DFT results

| compound | symmetry | case | functional | Eg (G0W0/r2SCAN) [eV] | smallest direct QP gap between same-spin bands from single-shot GW on r2SCAN [eV] | CBM spin splitting (G0W0, r²SCAN starting point) [eV] | quasiparticle spin splitting of the VB edge in r²SCAN-based G_0W_0 [eV] |
|---|---|---|---|---|---|---|---|
| La2FeIrO6 | P21/c, no. 14 | start: r²SCAN | G0W0 from r2SCAN | 1.61 | 1.66 | 0.00 | 0.00 |